DFT results

Within r²SCAN+rVV10, Ag2 Pd1 S2 (Cmc2_1) is found to have a unit cell volume of 361.8 Å³ and a number of formula units Z of 4.